Calculations on Li₂RaSe₄Si [I4̄2m] with PBEsol yield a hole mass (harmonic mean over directions) of 0.737 m_e, a shear modulus (Hill average) of 17.64 GPa, a Young's modulus (Hill average) of 45.67 GPa, an elastic constant C11 of 63.44 GPa and an elastic constant C12 of 31.74 GPa.
Calculations on AuGe₄Rb₃ [Pmmn] with r2SCAN yield a hole mass (harmonic mean over directions) of 0.633 m_e.
Calculations on InN₄ScY₂ [I4/mmm] with r2SCAN yield a hole mass (harmonic mean over directions) of 0.340 m_e.
With GLLB-SC, we obtain for PbSe₂Te₂Zn₃ [Cm] a hole mass (harmonic mean over directions) of 0.543 m_e.
With AM05, we obtain for HgMg₃Se₂Te₂ [P3m1] a hole mass (harmonic mean over directions) of 0.224 m_e.
Calculations on Mg₅Se₄Te [Immm] with LDA yield a hole mass (harmonic mean over directions) of 0.427 m_e.
With optB88-vdW, we obtain for C₄H₄I₂ZnN₂ [Imma] (at a pressure of 3 GPa) a hole mass (harmonic mean over directions) of 0.519 m_e.
Calculations on CuLiS₂Se₂SnZn [P1] with optB88-vdW yield a hole mass (harmonic mean over directions) of 0.394 m_e.